{"compound": "Al1 Mn1 V1", "space_group": "P4/nmm", "method": "DFT (r2SCAN)", "volume-specific absorption cross-section σ_abs/V of a small sphere in H₂O (400–700 nm) [μm²/μm³]": 9.5, "volume-specific absorption cross-section σ_abs/V of a small sphere in H₂O (700–1350 nm) [μm²/μm³]": 4.6}
{"compound": "Br6 Na1 O2 U2", "space_group": "Immm", "method": "r2SCAN+rVV10", "ΔEf [eV per atom]": -2.11}
{"compound": "Au1 Cu1 Zr2", "space_group": "P4/mmm", "method": "hybrid DFT (HSE06)", "average band velocity magnitude at EF [10⁵ m/s]": 3.005}
{"compound": "Fe3 V1 Zr2", "space_group": "P63/mmc", "method": "DFT-PBEsol", "net spin moment [Bohr magnetons per atom]": 0.38}